crystal & space group & system & functional & result \\
\hline
Si₅C & P6̄m2 & -3% strain applied along the [11̄00] axis & MEAM (force field) & lowest optical phonon at the zone centre (negative if imaginary) 69.63 cm⁻¹ \\
Cs₅F₄Cl & C2/m & sheared by +3.38% between the [100] and [010] axes & DFT (PBEsol) & lowest optical phonon at the zone centre (negative if imaginary) 30.38 cm⁻¹; mean electronic relative permittivity 2.464; long-wavelength refractive index (mean over directions) 1.570 \\